At the r2SCAN, from the elastic constants level, tetragonal B2BeOs4ReW2 (P4/mbm) shows a longitudinal sound speed of a polycrystal of 5.70 km/s, a shear sound speed of a polycrystal of 3.17 km/s and a Debye temperature from the elastic constants of 457 K. At the r2SCAN, from the elastic constants level, Be3Al3C3N (R3m) shows a longitudinal sound speed of a polycrystal of 11.64 km/s, a shear sound speed of a polycrystal of 7.21 km/s and a Debye temperature from the elastic constants of 1127 K. According to PBEsol, from the elastic constants, monoclinic GeO5SrZr (C2/c) has a longitudinal sound speed of a polycrystal of 5.73 km/s, a shear sound speed of a polycrystal of 3.01 km/s and a Debye temperature from the elastic constants of 399 K. According to r2SCAN, from the elastic constants, trigonal BaO8P2Zn2 (P321) has a longitudinal sound speed of a polycrystal of 5.20 km/s, a shear sound speed of a polycrystal of 2.26 km/s and a Debye temperature from the elastic constants of 306 K. At the r2SCAN, from the elastic constants level, rhombohedral ClEuPYb (R-3m) shows a longitudinal sound speed of a polycrystal of 3.46 km/s, a shear sound speed of a polycrystal of 2.14 km/s and a Debye temperature from the elastic constants of 239 K. At the r2SCAN, from the elastic constants level, KCuO2 (Cmcm) shows a longitudinal sound speed of a polycrystal of 4.53 km/s, a shear sound speed of a polycrystal of 2.43 km/s and a Debye temperature from the elastic constants of 269 K. According to r2SCAN, from the elastic constants, orthorhombic lanthanum iridium sulfide (LaIrS3) (Cmcm) has a longitudinal sound speed of a polycrystal of 5.13 km/s, a shear sound speed of a polycrystal of 2.78 km/s and a Debye temperature from the elastic constants of 340 K. At the r2SCAN+rVV10, from the elastic constants level, cubic Li-Hg-Sn compound Li2HgSn (Fm-3m) shows a longitudinal sound speed of a polycrystal of 2.88 km/s, a shear sound speed of a polycrystal of 1.40 km/s and a Debye temperature from the elastic constants of 152 K.